First-principles data

Calculations on NiMn2Te6 (P-31m, #162) with r2SCAN+rVV10 yield a mean Bader charge on nickel atoms of 0.16 e, a mean Bader charge on manganese atoms of 0.83 e and a mean Bader charge on tellurium atoms of -0.30 e.
Calculations on HfNbRh6 (P4/mmm, #123) with r²SCAN yield a mean Bader charge on hafnium atoms of 1.78 e, a mean Bader charge on niobium atoms of 1.50 e and a mean Bader charge on rhodium atoms of -0.55 e.
With r²SCAN, we obtain for RaSeO3 (P21/m, #11) a mean Bader charge on radium atoms of 1.71 e, a mean Bader charge on selenium atoms of 1.97 e and a mean Bader charge on oxygen atoms of -1.23 e.
Calculations on RbClO2 (Cmcm, #63) with r²SCAN yield a mean Bader charge on rubidium atoms of 0.89 e, a mean Bader charge on chlorine atoms of 0.93 e and a mean Bader charge on oxygen atoms of -0.91 e.
With r2SCAN+rVV10, we obtain for BaAgTe2 (P4/nmm, #129) a mean Bader charge on silver atoms of 0.09 e, a mean Bader charge on barium atoms of 1.35 e and a mean Bader charge on tellurium atoms of -0.72 e.
With r2SCAN+rVV10, we obtain for Ta5S8 (C2/m) a mean Bader charge on tantalum atoms of 1.64 e and a mean Bader charge on sulfur atoms of -1.03 e.
Calculations on Mg2In2Bi (P4/mbm, #127) with r2SCAN+rVV10 yield a mean Bader charge on magnesium atoms of 1.44 e, a mean Bader charge on indium atoms of -1.19 e and a mean Bader charge on bismuth atoms of -0.49 e.
With r²SCAN, we obtain for LiEuLuS3 (C2/m) a mean Bader charge on lithium atoms of 0.89 e, a mean Bader charge on europium atoms of 1.52 e, a mean Bader charge on lutetium atoms of 1.97 e and a mean Bader charge on sulfur atoms of -1.46 e.
With r2SCAN+U, we obtain for K2CeMnO4 (P2/m, #10) a mean Bader charge on potassium atoms of 0.81 e, a mean Bader charge on cerium atoms of 2.28 e, a mean Bader charge on manganese atoms of 1.49 e and a mean Bader charge on oxygen atoms of -1.35 e.
With r²SCAN, we obtain for VW3Cr2B4 (Amm2, #38) a mean Bader charge on vanadium atoms of 1.17 e, a mean Bader charge on tungsten atoms of 0.73 e, a mean Bader charge on chromium atoms of 0.52 e and a mean Bader charge on boron atoms of -1.10 e.
With r2SCAN+rVV10, we obtain for C10H12AgF3N2O2 (P-1, #2) a mean Bader charge on silver atoms of 0.66 e, a mean Bader charge on carbon atoms of 0.58 e, a mean Bader charge on oxygen atoms of -1.25 e, a mean Bader charge on nitrogen atoms of -1.29 e, a mean Bader charge on hydrogen atoms of 0.06 e and a mean Bader charge on fluorine atoms of -0.68 e.
With r²SCAN, we obtain for SrEuAg2Te2F2 (P4mm) a mean Bader charge on silver atoms of 0.15 e, a mean Bader charge on strontium atoms of 1.62 e, a mean Bader charge on europium atoms of 1.58 e, a mean Bader charge on tellurium atoms of -0.88 e and a mean Bader charge on fluorine atoms of -0.87 e.